Simulation summary

formula; space group; functional; result
La3FeSi3; C2/m; DFT (r2SCAN); conventional cell volume (28 atoms) 665.0 Å³
TiAg8; I4/mmm; PET-OMat-S (machine-learned potential); "conventional cell volume 320.0 Å³; number of atoms in the cell 18; volume per atom 17.78 Å³"
K3GdF6; P2_1/c; DFT-PBEsol; "conventional cell volume 375.8 Å³; number of atoms in the cell 20"
GaBSF4; F-43m; DFT-PBEsol; "conventional cell volume 339.5 Å³; number of atoms in the cell 28"
SrO2; C2/c; r2SCAN+rVV10; conventional cell volume (Z = 4) 175.1 Å³
Ir4C; Pm-3m; DFT-PBE; "conventional cell volume 67.30 Å³; number of formula units Z 1"
HgCu4S5; I-4; PBEsol+D3; conventional cell volume (Z = 2) 359.3 Å³
RbBaAgVSe4; I-4; PET-OMat-S (machine-learned potential); "conventional cell volume 496.4 Å³; number of atoms in the cell 16; volume per atom 31.02 Å³"
W3Mo2; I4/mmm; DFT-PBEsol; "conventional cell volume 155.4 Å³; number of formula units Z 2"
Mg6AlBi; Amm2; DFT (r2SCAN); "conventional cell volume 362.1 Å³; number of formula units Z 2; volume per atom 22.63 Å³"
ZrTi3O8; C222; DFT-PBE; conventional cell volume (24 atoms) 298.1 Å³
Rb2YScS4; P2/m; optB88-vdW; "conventional cell volume 205.2 Å³; number of atoms in the cell 8; volume per atom 25.66 Å³"